HSE06 hybrid DFT run on hexagonal BaLiAs (P-6m2, no. 187), As vacancy (remark: further charges may be stable) finished: transition level ε(+3/+2) measured from the VBM = 0.02 eV, transition level ε(+3/+2) measured down from the CBM = 1.20 eV, transition level ε(+2/+1) measured from the VBM = 0.69 eV, transition level ε(+2/+1) measured down from the CBM = 0.54 eV, transition level ε(+1/0) measured from the VBM = 1.22 eV, transition level ε(+1/0) measured down from the CBM = 0.00 eV
HSE06 hybrid DFT run on Ba(NO3)Cl (Pnma), La on Ba's site finished: transition level ε(+1/0) measured from the VBM = 3.76 eV, transition level ε(+1/0) measured down from the CBM = 1.13 eV, transition level ε(0/-1) measured from the VBM = 4.28 eV, transition level ε(0/-1) measured down from the CBM = 0.61 eV
r2SCAN+rVV10 with HSE06 band edges run on hexagonal ordered W₀.₇₅Mo₀.₂₅S₂ (P-6m2, no. 187), W vacancy, position 1a, x/a = 0, y/b = 0, z/c = 0 finished: transition level ε(0/-1) measured from the VBM = 0.39 eV, transition level ε(0/-1) measured down from the CBM = 0.92 eV, transition level ε(-1/-2) measured from the VBM = 0.68 eV, transition level ε(-1/-2) measured down from the CBM = 0.63 eV
r2SCAN with HSE06 band edges run on hexagonal LaSeF (lanthanum fluoride selenide) (P6₃/mmc, no. 194), substitutional N impurity at the Se site finished: transition level ε(+3/+1) measured from the VBM = 0.48 eV, transition level ε(+3/+1) measured down from the CBM = 2.14 eV, transition level ε(+1/-1) measured from the VBM = 1.22 eV, transition level ε(+1/-1) measured down from the CBM = 1.41 eV
DD-RSH-CAM run on AuCl (I41/amd), Cl vacancy finished: transition level ε(+1/0) measured from the VBM = 0.44 eV, transition level ε(+1/0) measured down from the CBM = 2.59 eV, transition level ε(0/-1) measured from the VBM = 1.57 eV, transition level ε(0/-1) measured down from the CBM = 1.47 eV
r2SCAN with HSE06 band edges run on tetragonal SnBeAg₂S₄ (I-4, no. 82), substitutional Al impurity at the Sn site finished: transition level ε(0/-1) measured from the VBM = 0.12 eV, transition level ε(0/-1) measured down from the CBM = 1.96 eV
r2SCAN with HSE06 band edges run on monoclinic calcium gallate, antisite Ga on the Ca sublattice, crystallographic site 4e, x/a = 0.46, y/b = 0.24, z/c = 0.15 (remark: further charges may be stable) finished: transition level ε(+1/-1) measured from the VBM = 3.98 eV, transition level ε(+1/-1) measured down from the CBM = 0.90 eV
DD-RSH-CAM run on tetragonal AlCd₂AgTe₄ (I-42m, no. 121), substitutional N impurity at the Te site finished: transition level ε(0/-1) measured from the VBM = 0.06 eV, transition level ε(0/-1) measured down from the CBM = 2.17 eV